DFT results

formula	symmetry	functional	remark	result
yttrium fluoroselenide	No. 11	r2SCAN+rVV10	-	cell volume 507.8 Å³; number of atoms in the cell 24; volume per atom 21.16 Å³
TiV2CN2	No. 164	HSE	-	conventional cell volume 53.00 Å³; number of atoms in the cell 6
PoTe3Se8	No. 5	r2SCAN+D3(BJ)	-	unit cell volume 696.4 Å³; number of formula units Z 2
NiIn2O4	No. 139	GGA-PBEsol	doubtful	unit cell volume (Z = 2) 157.2 Å³
NbVO5	No. 31	r2SCAN+rVV10	-	cell volume (Z = 2) 181.7 Å³
C22H34O4	No. 2	r2SCAN+rVV10	-	cell volume V (Z = 1) 455.4 Å³
Pt2PdCo3	No. 156	EAM (force field)	-	unit cell volume (6 atoms) 79.10 Å³
GeSi2S6	No. 21	GGA-PBEsol	-	unit cell volume 489.0 Å³; number of atoms in the cell 18; volume per atom 27.17 Å³
Li2LaInTe4	No. 121	r2SCAN+rVV10	-	unit cell volume 475.0 Å³; number of atoms in the cell 16
nickel sulfate	No. 63	r2SCAN+U	-	cell volume V 257.0 Å³; number of atoms in the cell 24
Ca2CrAs3	P-1	LDA	-	cell volume V 250.8 Å³; number of formula units Z 2
Sr2HfSnO6	No. 225	SevenNet-0 (machine-learned potential)	-	unit-cell volume 561.7 Å³; number of atoms in the cell 40; volume per atom 14.04 Å³
1T-iridium ditelluride	-	rVV10	-	volume of the conventional unit cell 77.73 Å³; number of formula units Z 1
Ru2NbAl	Fm-3m	r²SCAN	-	unit cell volume (Z = 4) 233.1 Å³; volume per atom 14.57 Å³
LuRh2PtB	P4/mmm	HSE	-	conventional cell volume 72.46 Å³; number of formula units Z 1; volume per atom 14.49 Å³
CoIr2Ni5Si8	Pm	r²SCAN	-	volume of the unit cell (16 atoms) 200.3 Å³; volume per atom 12.52 Å³
Ra2CuCd	No. 63	r²SCAN	-	cell volume V (16 atoms) 638.9 Å³
Cs2TaNiS4	No. 70	r2SCAN+rVV10	-	cell volume V 1891 Å³; number of formula units Z 8
zinc silicate	No. 36	SevenNet-0+D3(BJ) (machine-learned potential)	-	unit-cell volume (Z = 4) 254.5 Å³
eta-Ti3N2	R-3m	r²SCAN	-	volume of the unit cell (hexagonal axes) 167.2 Å³; number of atoms in the cell 15
MgZn2Se3	No. 186	OFR2	-	unit cell volume (Z = 2) 280.7 Å³
Tl2SrXeS2	R-3m	rev-vdW-DF2	-	volume of the conventional unit cell (hexagonal axes) 639.2 Å³; number of formula units Z 3; volume per atom 35.51 Å³
TlLi3H8N4	No. 82	PET-MAD-S 1.6 (machine-learned potential)	-	unit cell volume (32 atoms) 345.1 Å³
TiSiO4	I-4	SevenNet-0 (machine-learned potential)	-	unit cell volume (12 atoms) 250.6 Å³
BaPbS2	No. 166	r2SCAN+rVV10	-	unit cell volume (hexagonal axes) 352.6 Å³; number of atoms in the cell 12; volume per atom 29.38 Å³
KO4Cl	I-42m	LDA	-	cell volume 184.1 Å³; number of atoms in the cell 12
Sc3VO6	No. 148	r2SCAN+U	-	volume of the conventional unit cell (hexagonal axes, 60 atoms) 690.0 Å³
MgHg3S2Se2	No. 160	MACE-MPA-0 (machine-learned potential)	-	unit cell volume (hexagonal axes) 537.8 Å³; number of formula units Z 3
LaOsGe3	No. 107	PET-OMat-S (machine-learned potential)	-	unit cell volume (10 atoms) 206.5 Å³
AgAuBr2	No. 166	r²SCAN	-	unit cell volume (hexagonal axes) 288.5 Å³; number of formula units Z 3
YHf3N3	No. 160	r²SCAN	-	conventional cell volume (hexagonal axes, 42 atoms) 590.1 Å³
Sr2TaMoO6	No. 87	r²SCAN	-	unit cell volume 260.4 Å³; number of formula units Z 2; volume per atom 13.02 Å³